Computed values

crystal & symmetry & functional & result \\
\hline
Ba2SbNbO6 & P4/mmm & MACE-MPA-0 (machine-learned potential) & unit cell volume (Z = 1) 155.4 Å³; volume per atom 15.54 Å³ \\
KB2H7 & P212121 & DFT-r2SCAN & cell volume V (Z = 4) 424.8 Å³; volume per atom 10.62 Å³ \\